DFT results

When LiBaGaF6 [P-31c] is calculated with SevenNet-0+D3(BJ) (machine-learned potential), the cell volume is 268.6 Å³ and the number of atoms in the cell is 18.
When HfZr₂SiO₈ [#47] is calculated with SevenNet-l3i5 (machine-learned potential), the volume of the unit cell (Z = 1) is 143.2 Å³.
When TaNbN₂ [#8] is calculated with DFT (r2SCAN), the cell volume is 208.7 Å³, the number of formula units Z is 4 and the volume per atom is 13.04 Å³.
We ran DFT (r2SCAN) on Ca2ZrF8 [P-421c] and found that its unit-cell volume (22 atoms) is 299.0 Å³.